DFT results

AM05 predicts that hexagonal Y$_{2}$C in P6$_{3}$/mmc has a density of states within about 0.2 eV of the Fermi level of 1.002 states/eV per atom. r2SCAN gives a cubic Y$_{2}$Ru$_{2}$O$_{7}$(110) slab in Fd-3m (half a plane of YRu termination above 2 O) a surface energy of 1.65 J/m2. r²SCAN+rVV10 gives MnI2Br5 in I4 a formation energy of -0.41 eV/atom. r2SCAN predicts that hexagonal WMoRh$_{6}$ in P-6m2 has a lattice constant a of 5.463 Å, a lattice constant c of 4.340 Å, a density of 13.29 g/cm³ and a mean distance to the nearest neighbour of 2.681 Å. LDA predicts that Ag2Co5Cu in Cmmm has a lowest optical phonon at the zone centre (negative if imaginary) of 38.07 cm⁻¹. r2SCAN gives orthorhombic KPtNpS$_{3}$ in Cmcm a band centre from the Fermi level (filled shells, Np 5f) of -0.85 eV, an electrons per atom (filled shells, S 3p) of 4.5 and a band centre from the Fermi level (filled shells, S 3p) of -3.19 eV. r2SCAN predicts that hexagonal TiPdAs in P-62m has a resistivity times mean free path along worst axis of 222 ×10⁻¹⁶ Ω m². r2SCAN predicts that tetragonal SmIrSi$_{3}$ in I4mm has a volume of 17.4 Å³/atom.